HSE06 with spin–orbit coupling gives mobile holes (h⁺) in trigonal ordered MoTe$_{1.5}$Se$_{0.5}$ [P3m1, trigonal] a Seebeck coefficient at 300 K (doping 1e+18 per cm³) of 579 μV/K, a Seebeck coefficient at 300 K (doping 1e+19 per cm³) of 381 μV/K, a Seebeck coefficient at 300 K (doping 1e+20 per cm³) of 187 μV/K and a Seebeck coefficient at 300 K (doping 1e+21 per cm³) of 34 μV/K.
PBEsol gives a neutral silicon-on-indium antisite (SiIn) in hexagonal InZr$_4$SiC$_2$ [P$\bar{6}$m2, hexagonal] (pure-element reservoirs, 32-atom supercell) a formation energy of 0.07 eV.
HSE06 gives orthorhombic GaHg$_2$MgCuTe$_5$ [C222$_1$, orthorhombic] a computed least direct gap of 0.94 eV.
r2SCAN with HSE06 band edges gives Ta on Li's site in LiTa3O8 [C2/c] (in the growth that favours it most) (remark: further charges may be stable) a formation energy with Fermi level at valence band top (charge +4) of -14.94 eV, a formation energy with Fermi level at valence band top (charge +3) of -10.94 eV and a formation energy with Fermi level at valence band top (charge +2) of -6.89 eV.